{"formula": "Sc3Au", "sg": "No. 223", "xc": "PET-OMat-S (machine-learned potential)", "unit cell volume (Z = 2) [Å³]": 168.8}
{"formula": "Hf3InN4", "sg": "No. 221", "xc": "GGA-PBEsol", "volume of the conventional unit cell (Z = 1) [Å³]": 94.12}
{"formula": "Zn5S3Se2", "sg": "R3m", "xc": "GGA-PBEsol", "cell volume V (hexagonal axes, 30 atoms) [Å³]": 614.4}
{"formula": "Ga4NPAs2", "sg": "No. 115", "xc": "GGA-PBEsol", "cell volume V [Å³]": 150.0, "number of formula units Z": 1, "volume per atom [Å³]": 18.75}
{"formula": "Hf2Ti2C3N", "sg": "No. 160", "xc": "MACE-MPA-0 (machine-learned potential)", "cell volume (hexagonal axes, 24 atoms) [Å³]": 269.9}
{"formula": "GeSSe", "sg": "P3m1", "xc": "PET-OMat-S+D3(BJ) (machine-learned potential)", "unit cell volume [Å³]": 63.62, "number of atoms in the cell": 3, "volume per atom [Å³]": 21.21}
{"formula": "LiScIrAs", "sg": "No. 216", "xc": "MS2", "cell volume V (Z = 4) [Å³]": 236.2, "volume per atom [Å³]": 14.76}
{"formula": "Zr2Ni4ZnAl", "sg": "No. 164", "xc": "HSE", "volume of the conventional unit cell (8 atoms) [Å³]": 115.1}
{"formula": "Ca2AuZn3", "sg": "No. 166", "xc": "TPSS", "volume of the conventional unit cell (hexagonal axes, Z = 3) [Å³]": 355.1}
{"formula": "WMoS4", "sg": "No. 187", "xc": "rev-vdW-DF2", "unit-cell volume [Å³]": 107.5, "number of formula units Z": 1}
{"formula": "Ba11SnO12", "sg": "No. 8", "xc": "GGA-PBEsol", "unit cell volume [Å³]": 980.6, "number of atoms in the cell": 48}
{"formula": "SrCaMgS3", "sg": "No. 15", "xc": "r²SCAN", "unit-cell volume (24 atoms) [Å³]": 547.9, "volume per atom [Å³]": 22.83}
{"formula": "CuAl2-type Ta2Ni", "xc": "PET-MAD-S 1.6 (machine-learned potential)", "conventional cell volume (Z = 4) [Å³]": 184.0}
{"formula": "GdTaSi", "sg": "No. 139", "xc": "r²SCAN", "unit cell volume [Å³]": 252.1, "number of atoms in the cell": 12}
{"formula": "VS", "sg": "No. 63", "xc": "r²SCAN", "volume of the conventional unit cell (8 atoms) [Å³]": 125.4, "volume per atom [Å³]": 15.67}
{"formula": "PtSi2", "sg": "No. 58", "xc": "MACE-MPA-0 (machine-learned potential)", "unit cell volume [Å³]": 98.20, "number of atoms in the cell": 6}
{"formula": "MnAl2PbO6", "sg": "No. 146", "xc": "MACE-MPA-0 (machine-learned potential)", "remark": "not the ground state", "cell volume (hexagonal axes) [Å³]": 321.5, "number of atoms in the cell": 30}
{"formula": "Ca3SiN", "sg": "No. 221", "xc": "r²SCAN", "unit cell volume (5 atoms) [Å³]": 109.6}
{"formula": "Na2PbNpBr8", "sg": "P2/m", "xc": "r2SCAN+U", "unit cell volume [Å³]": 415.6, "number of formula units Z": 1}
{"formula": "TaTiGe2Si2", "sg": "No. 5", "xc": "PET-OMAD-S (machine-learned potential)", "conventional cell volume (Z = 2) [Å³]": 178.2}
{"formula": "Hf2Pd3Ag", "sg": "P4mm", "xc": "HSE", "conventional cell volume (6 atoms) [Å³]": 103.8}
{"formula": "CsK2MnBr5", "sg": "No. 140", "xc": "r2SCAN+U+rVV10", "cell volume [Å³]": 1206, "number of atoms in the cell": 36}
{"formula": "Hg2ClI", "sg": "No. 107", "xc": "SevenNet-0 (machine-learned potential)", "cell volume [Å³]": 292.4, "number of formula units Z": 2}
{"formula": "Li2CaHfO4", "sg": "C2/m", "xc": "GGA-PBEsol", "unit cell volume [Å³]": 183.0, "number of atoms in the cell": 16}
{"formula": "SrAs2Se4", "sg": "No. 1", "xc": "PET-OMAD-S (machine-learned potential)", "unit cell volume (7 atoms) [Å³]": 196.6, "volume per atom [Å³]": 28.08}
{"formula": "Tl4Te3Se", "sg": "I4/mcm", "xc": "r2SCAN+rVV10", "cell volume [Å³]": 994.9, "number of atoms in the cell": 32}
{"formula": "BaAl2ZrO6", "sg": "No. 123", "xc": "GGA-PBEsol", "cell volume V (10 atoms) [Å³]": 103.8}
{"formula": "In2TiF8", "sg": "No. 12", "xc": "r2SCAN+U+rVV10", "conventional cell volume (22 atoms) [Å³]": 334.6}
{"formula": "Ti2SiGe", "sg": "No. 65", "xc": "OFR2", "cell volume (8 atoms) [Å³]": 120.2}
{"formula": "LaMgCoGe2", "sg": "I-4m2", "xc": "r²SCAN", "unit-cell volume (10 atoms) [Å³]": 198.0}
{"formula": "elpasolite Rb2NaScF6", "xc": "r2SCAN+rVV10", "unit-cell volume [Å³]": 616.0, "number of formula units Z": 4}
{"formula": "Hf2ZrTiN4", "sg": "No. 25", "xc": "PET-MAD-S 1.6 (machine-learned potential)", "unit cell volume [Å³]": 90.73, "number of formula units Z": 1}